At the G0W0@r²SCAN (with r²SCAN's spin-orbit coupling added) level, chalcopyrite silver aluminium telluride shows a theoretical energy difference between the lowest direct and fundamental quasiparticle gaps (G₀W₀ including spin–orbit coupling) of 0.00 eV.